Computed values

We ran r2SCAN on Ir$_2$HfSi (No. 63) and found that its absorption of a small sphere in water (400 to 700 nm) is 11 μm²/μm³ and its absorption of a small sphere in water (700 to 1350 nm) is 6.1 μm²/μm³.
We ran r2SCAN on SrAg$_6$Sb$_2$ (No. 123) and found that its absorption of a small sphere in water (400 to 700 nm) is 16 μm²/μm³ and its absorption of a small sphere in water (700 to 1350 nm) is 10 μm²/μm³.
We ran r2SCAN on ThRh$_2$ (No. 194) and found that its absorption of a small sphere in water (400 to 700 nm) is 8.9 μm²/μm³ and its absorption of a small sphere in water (700 to 1350 nm) is 2.8 μm²/μm³.
We ran r2SCAN on RuZn3 (Pm-3m) and found that its absorption of a small sphere in water (400 to 700 nm) is 16 μm²/μm³ and its absorption of a small sphere in water (700 to 1350 nm) is 10 μm²/μm³.
We ran r2SCAN on Mg5Pd (P-62m) and found that its absorption of a small sphere in water (400 to 700 nm) is 12 μm²/μm³ and its absorption of a small sphere in water (700 to 1350 nm) is 4.3 μm²/μm³.
When Ba2LaAl2As4 (C2/m) is calculated with r2SCAN+rVV10, the absorption of a small sphere in water (400 to 700 nm) is 7.2 μm²/μm³ and the absorption of a small sphere in water (700 to 1350 nm) is 7.0 μm²/μm³.
We ran r2SCAN on Hf$_5$Rh$_6$Au (No. 71) and found that its absorption of a small sphere in water (400 to 700 nm) is 13 μm²/μm³ and its absorption of a small sphere in water (700 to 1350 nm) is 6.2 μm²/μm³.
When La2MgZn3 (P-3m1) is calculated with r2SCAN, the absorption of a small sphere in water (400 to 700 nm) is 20 μm²/μm³ and the absorption of a small sphere in water (700 to 1350 nm) is 4.3 μm²/μm³.
We ran r2SCAN on BaLaRh$_2$In$_4$ (No. 38) and found that its absorption of a small sphere in water (400 to 700 nm) is 15 μm²/μm³ and its absorption of a small sphere in water (700 to 1350 nm) is 6.8 μm²/μm³.
When Mg2RhCu2 (R-3m) is calculated with r2SCAN, the absorption of a small sphere in water (400 to 700 nm) is 24 μm²/μm³ and the absorption of a small sphere in water (700 to 1350 nm) is 4.8 μm²/μm³.
When Sc$_6$P$_2$N (No. 14) is calculated with r2SCAN, the absorption of a small sphere in water (400 to 700 nm) is 19 μm²/μm³ and the absorption of a small sphere in water (700 to 1350 nm) is 7.9 μm²/μm³.
When Mg$_5$PdIn$_4$ (No. 123) is calculated with r2SCAN, the absorption of a small sphere in water (400 to 700 nm) is 8.1 μm²/μm³ and the absorption of a small sphere in water (700 to 1350 nm) is 1.6 μm²/μm³.
When Sc$_3$Ge$_5$ (No. 43) is calculated with r2SCAN, the absorption of a small sphere in water (400 to 700 nm) is 12 μm²/μm³ and the absorption of a small sphere in water (700 to 1350 nm) is 4.3 μm²/μm³.
When Ti$_2$MnNiPt$_2$Al$_2$ (No. 115) is calculated with r2SCAN, the absorption of a small sphere in water (400 to 700 nm) is 8.3 μm²/μm³ and the absorption of a small sphere in water (700 to 1350 nm) is 4.0 μm²/μm³.
When SrCa2ScSe4 (P2/m) is calculated with r2SCAN+rVV10, the absorption of a small sphere in water (400 to 700 nm) is 2.3 μm²/μm³ and the absorption of a small sphere in water (700 to 1350 nm) is 13 μm²/μm³.
When Ba2AgTe (Cmcm) is calculated with r2SCAN+rVV10, the absorption of a small sphere in water (400 to 700 nm) is 16 μm²/μm³ and the absorption of a small sphere in water (700 to 1350 nm) is 14 μm²/μm³.
We ran r2SCAN+rVV10 on In$_4$I$_4$Br (No. 12) and found that its absorption of a small sphere in water (400 to 700 nm) is 6.3 μm²/μm³ and its absorption of a small sphere in water (700 to 1350 nm) is 4.8 μm²/μm³.
When ScTiCu (No. 129) is calculated with r2SCAN, the absorption of a small sphere in water (400 to 700 nm) is 21 μm²/μm³ and the absorption of a small sphere in water (700 to 1350 nm) is 5.1 μm²/μm³.
We ran r2SCAN on CoNiGa$_2$ (No. 63) and found that its absorption of a small sphere in water (400 to 700 nm) is 19 μm²/μm³ and its absorption of a small sphere in water (700 to 1350 nm) is 8.7 μm²/μm³.
We ran r2SCAN on Ca$_2$CuAuAs$_2$ (No. 187) and found that its absorption of a small sphere in water (400 to 700 nm) is 10 μm²/μm³ and its absorption of a small sphere in water (700 to 1350 nm) is 1.7 μm²/μm³.
When YbSn (No. 123) is calculated with r2SCAN, the absorption of a small sphere in water (400 to 700 nm) is 18 μm²/μm³ and the absorption of a small sphere in water (700 to 1350 nm) is 5.1 μm²/μm³.
When Ba$_3$In$_2$Si$_4$ (No. 12) is calculated with r2SCAN, the absorption of a small sphere in water (400 to 700 nm) is 10 μm²/μm³ and the absorption of a small sphere in water (700 to 1350 nm) is 3.8 μm²/μm³.
When Ag$_2$BiSbTe$_4$ (No. 10) is calculated with r2SCAN+rVV10, the absorption of a small sphere in water (400 to 700 nm) is 5.6 μm²/μm³ and the absorption of a small sphere in water (700 to 1350 nm) is 0.91 μm²/μm³.
When Y2NiIrZn (Imm2) is calculated with r2SCAN, the absorption of a small sphere in water (400 to 700 nm) is 16 μm²/μm³ and the absorption of a small sphere in water (700 to 1350 nm) is 5.8 μm²/μm³.